DFT results

Be2SnSiAs4 (I-4), Sb_Sn defect
functional: r2SCAN with HSE06 band edges
number of unpaired electrons in the +1 charge state: 0.00
number of unpaired electrons in the 0 charge state: 1

scandium niobate (Pnc2), Nb_i defect
functional: r2SCAN with HSE06 band edges
number of unpaired electrons in the +5 charge state: 0.00
number of unpaired electrons in the +4 charge state: 1
number of unpaired electrons in the +3 charge state: 0.00
number of unpaired electrons in the 0 charge state: 1
number of unpaired electrons in the -1 charge state: 0.00

SrY2O4 (Fd-3m), interstitial Y
functional: r2SCAN with HSE06 band edges
remark: further charges may be stable
number of unpaired electrons in the +3 charge state: 0.00
number of unpaired electrons in the +2 charge state: 1
number of unpaired electrons in the +1 charge state: 0.00

Ag3NSeO3 (R3c), S on N's site
functional: r2SCAN with HSE06 band edges
number of unpaired electrons in the +1 charge state: 0.00
number of unpaired electrons in the 0 charge state: 1
number of unpaired electrons in the -1 charge state: 0.00

monoclinic aluminum niobate, Mg_Al defect
functional: r2SCAN with HSE06 band edges
number of unpaired electrons in the +1 charge state: 0.00
number of unpaired electrons in the 0 charge state: 1
number of unpaired electrons in the -1 charge state: 0.00

SnB2O3F2 (P31m), Be_B defect
functional: r2SCAN+rVV10 with HSE06 band edges
remark: further charges may be stable
number of unpaired electrons in the 0 charge state: 1
number of unpaired electrons in the -1 charge state: 0.00

Wadsley–Roth Nb9VO25, Vac_Nb defect, site 8g at 0.12 0.68 0.99
functional: r2SCAN with HSE06 band edges
remark: By its imaginary polar vibration the perfect crystal would distort at 0 K, and these numbers are for the undistorted form
number of unpaired electrons in the +2 charge state: 1
number of unpaired electrons in the -1 charge state: 2
number of unpaired electrons in the -5 charge state: 0.00

Ba2MgB6O12 (R-3), Mg_Ba defect
functional: r2SCAN with HSE06 band edges
number of unpaired electrons in the +1 charge state: 1
number of unpaired electrons in the 0 charge state: 0.00
number of unpaired electrons in the -1 charge state: 1
number of unpaired electrons in the -2 charge state: 0.00

barium vanadium nitride Ba2VN3 (Cmce), Vac_Ba defect, site 8f at 0 0.06 0.15
functional: r2SCAN with HSE06 band edges
remark: further charges may be stable
number of unpaired electrons in the -1 charge state: 1
number of unpaired electrons in the -2 charge state: 0.00

Rb2AgAs3Se6 (P21/c), Ge_As defect, site 4e at 0.34 0.54 0.37
functional: r2SCAN+rVV10 with HSE06 band edges
number of unpaired electrons in the +1 charge state: 0.00
number of unpaired electrons in the 0 charge state: 1
number of unpaired electrons in the -1 charge state: 0.00

AgCuZnSnTe4 (I-4), V_Sn defect
functional: r2SCAN+rVV10 with HSE06 band edges
number of unpaired electrons in the +2 charge state: 0.00
number of unpaired electrons in the +1 charge state: 1

K2AgAs3Se6 (P21/c), V_Se defect, site 4e at 0.09 0.22 0.06
functional: r2SCAN+rVV10 with HSE06 band edges
remark: further charges may be stable
number of unpaired electrons in the +1 charge state: 1
number of unpaired electrons in the 0 charge state: 0.00